HSE06 gives CuGa2PSe2 (space group I-4m2) a theoretical band gap of 1.28 eV.
G0W0 with spin-orbit coupling gives SrHgF₃ (space group P3̄m1) a theoretical band gap of 3.72 eV.
HSE06 predicts that RbSO₂F (space group P2₁/m) has a theoretical band gap of 5.73 eV.
DD-r²SCANH with spin-orbit coupling gives K₄MgCdO₄ (space group I222) a theoretical band gap of 5.00 eV.
r²SCAN+rVV10 gives CsOH·4H₂O (space group Cm) a theoretical band gap of 4.78 eV.
HSE06 predicts that YBiO₂Cl₂ (space group P2₁/m) has a theoretical band gap of 5.06 eV.
r²SCAN predicts that SnGe2SiO8 (space group C2) has a theoretical band gap of 3.54 eV.
r²SCAN predicts that NaCu3TiSe4 (space group P-43m) has a theoretical band gap of 1.57 eV.
HSE06 predicts that PbHgF4 (space group Fddd) has a theoretical band gap of 3.99 eV.
r²SCAN predicts that antiperovskite Na₃OCl (+1.5% biaxial strain in the (001) plane, other dimensions held) has a theoretical band gap of 2.61 eV.
In the lab, unstrained PbTe (Fm-3m) shows a band gap of 0.3 eV (298 K). TASK predicts that rock-salt PbTe (space group Fm3̄m) (+2.25% biaxial strain in the (001) plane) has a theoretical band gap of 1.65 eV.
PBE+D3 predicts that Li₄In₂SbAs (space group Pmma) (2 + 2 superlattice) has a theoretical band gap of 0.00 eV.
r²SCAN gives Ho₃Ir₂Pt (space group P3̄m1) (remark: 4f levels left out) a theoretical band gap of 0.00 eV.
r²SCAN predicts that ThNiRuB2 (space group C2/c) has a theoretical band gap of 0.00 eV.
HSE06@PBE predicts that a sheet of Sn2S3Se (+2% biaxial strain in its plane) has a theoretical band gap of 1.90 eV.
PBEsol+D3(BJ) predicts that BeMg₃Hg₃Te₇ (space group R3m) has a theoretical band gap of 0.56 eV.